Calculated properties

Q: What does GFN1-xTB (tight binding) give for the silver iodide AgI3 (R-3m)?
A: The lowest optical-branch frequency at the BZ center (negative for an imaginary mode) is 52.00 cm-1.

Q: What does GGA-PBEsol give for the hafnium chromium nitride Hf2CrN3 (Immm) (+0.75% (001) biaxial strain)?
A: The lowest optical-branch frequency at the BZ center (negative for an imaginary mode) is 135.0 cm-1.

Task: estimate the HSE06 hybrid DFT result for the magnesium tin sulfide Mg3SnS4 (P4/mmm).
Answer: lowest optical-branch frequency at the BZ center (negative for an imaginary mode) 69.01 cm-1

Task: estimate the GGA-PBEsol result for the calcium tantalum oxide Ca3Ta2O8 (C2/m) (using the Ca3V2O8 cell parameters).
Answer: lowest optical-branch frequency at the BZ center (negative for an imaginary mode) -102.3 cm-1, average electronic part of the relative permittivity 3.902 and direction-averaged n(0) 1.975

Task: estimate the r2SCAN meta-GGA result for the titanium carbide Ti2C (P-3m1).
Answer: lowest optical-branch frequency at the BZ center (negative for an imaginary mode) 253.2 cm-1

Task: estimate the HSE06 hybrid DFT result for Cd2HgZnSe3S (Pmm2).
Answer: lowest optical-branch frequency at the BZ center (negative for an imaginary mode) 29.10 cm-1

Task: estimate the PET-OMat-S (machine-learned potential) result for the Ni-Au-In-Bi compound NiAu3InBi (P3m1).
Answer: lowest optical-branch frequency at the BZ center (negative for an imaginary mode) 38.64 cm-1

Task: estimate the r2SCAN meta-GGA result for the rubidium indium iodide RbIn4I5 (I4/m) (biaxially strained by +2.25% in the (001) plane, cell otherwise fixed).
Answer: lowest optical-branch frequency at the BZ center (negative for an imaginary mode) 12.52 cm-1

Q: What does GGA-PBEsol give for Hg3SeTe2 (P63mc) (remark: metallic, and in good metals electrons carry most of the heat; the lattice part leaves out scattering by electrons, so may be too high)?
A: The lowest optical-branch frequency at the BZ center (negative for an imaginary mode) is 14.55 cm-1 and the κL (⊥ c, 300 K) is 0.775 W/m-K.

Task: estimate the GGA-PBEsol result for Ca2Rh3Mg (R-3m).
Answer: lowest optical-branch frequency at the BZ center (negative for an imaginary mode) 61.36 cm-1

Task: estimate the GGA-PBEsol result for Cd7STe6 (R-3m).
Answer: lowest optical-branch frequency at the BZ center (negative for an imaginary mode) -31.13 cm-1

Q: What does r2SCAN meta-GGA give for CeCuGe (P63/mmc)?
A: The lowest optical-branch frequency at the BZ center (negative for an imaginary mode) is 61.22 cm-1.

Task: estimate the r2SCAN meta-GGA result for the rhodium lithium zinc germanide Rh8Li3ZnGe4 (I4/mmm).
Answer: lowest optical-branch frequency at the BZ center (negative for an imaginary mode) 102.7 cm-1

Task: estimate the PET-OMat-S (machine-learned potential) result for the Hf-Ni-Al compound Hf2NiAl (Pmm2).
Answer: lowest optical-branch frequency at the BZ center (negative for an imaginary mode) 66.14 cm-1

Q: What does GGA-PBEsol give for the calcium tungsten oxide CaWO3 (R-3c)?
A: The lowest optical-branch frequency at the BZ center (negative for an imaginary mode) is 31.76 cm-1.

Q: What does GGA-PBEsol give for the hafnium zinc tin oxide Hf4ZnSnO2 (P-6m2)?
A: The lowest optical-branch frequency at the BZ center (negative for an imaginary mode) is 44.69 cm-1.